Computed values

| Compound | Symmetry | Theory | Remark | Result | measured |
|---|---|---|---|---|---|
| tetragonal silica | I-42d | r2SCAN | - | energy above the convex hull 6 meV atom⁻¹; cohesive energy 6.47 eV/atom; calculated density 2.23 g cm⁻³ | SiO2 (amorphous, fused quartz glass): density 2.2 g/cm³ (293 K); SiO2 (phase not stated): cohesive energy 1864.9 kJ/mol (standard enthalpy of atomization) |
| triclinic C9H18CoN3OS2 | P-1 | r2SCAN+rVV10 shifted to the HSE06 gap | - | refractive index for 589 nm light polarised at an angle of 18° to the a-axis 1.87; 589 nm refractive index along an indicatrix axis inclined at 38° to b 1.92; refractive index at 589 nm at 46° to the c axis 2.14 | - |
| trigonal Cd1 Cl6 In1 Tl1 | P312 | r2SCAN | doubtful | me* 0.78 m0 | - |
| orthorhombic Br2 I2 Nb1 | Immm | HSE06+D3 | - | calculated band gap 1.66 eV | - |